DFT results

At the r²SCAN+U level, monoclinic ZnCo3(P2O7)2 in P2_1/c shows a hole effective mass along [001] of 31 m0.

According to DFT (r2SCAN), a (0001)-oriented surface of rhombohedral K7NaSn8O12 in R32 has a surface formation energy of 0.27 J m⁻².